Simulation summary

trigonal NbSe8Sn2Ti (P3m1, no. 156) by BEEF-vdW → unit cell volume (Z = 1) 321.2 Å³
8H-carborundum (P6_3mc, no. 186) by CHGNet 0.3.0 (machine-learned potential) → unit cell volume (Z = 8) 167.9 Å³
tetragonal CrF6Rb2 (I4/mmm, no. 139) by r²SCAN → unit cell volume (Z = 2) 306.0 Å³
orthorhombic NiZn2Zr (Pmmn, no. 59) by r²SCAN → unit cell volume (8 atoms) 121.5 Å³, volume per atom 15.19 Å³
AlGaP2 (P-4m2) by PET-MAD-S 1.6 (machine-learned potential) → unit cell volume 81.57 Å³, number of formula units Z 1
orthorhombic CoNi3Si8 (Cmmm, no. 65) by GGA-PBEsol → unit cell volume (24 atoms) 306.8 Å³
triclinic NbO10V3 (P1, no. 1) by r²SCAN → unit cell volume (14 atoms) 177.0 Å³, volume per atom 12.65 Å³
Li2NiO2 (Immm) by r²SCAN → unit cell volume 92.01 Å³, number of atoms in the cell 10
MnFeRu2Al2 (P4/mmm) by r²SCAN → unit cell volume 79.62 Å³, number of formula units Z 1
tetragonal BaO6PbSn2 (P4/mmm, no. 123) by LDA → unit cell volume 134.9 Å³, number of formula units Z 1
PbLa2TiO6 (P21/c) by SevenNet-l3i5 (machine-learned potential) → unit cell volume (Z = 2) 300.7 Å³
trigonal Cl2NSc2 (P-3m1, no. 164) by r2SCAN+rVV10 → unit cell volume (Z = 1) 85.25 Å³, volume per atom 17.05 Å³
cubic F3KPd (Pm-3m, no. 221) by AM05 → unit cell volume (5 atoms) 77.19 Å³
tetragonal AlSb2Ti5 (I4/mcm, no. 140) by r²SCAN → unit cell volume 569.6 Å³, number of atoms in the cell 32
rhombohedral In2Ni3S2 (R-3m, no. 166) by r²SCAN → unit cell volume (hexagonal axes, 21 atoms) 337.6 Å³
Na2CuBr4 (C2/m) by r²SCAN → unit cell volume 394.4 Å³, number of formula units Z 2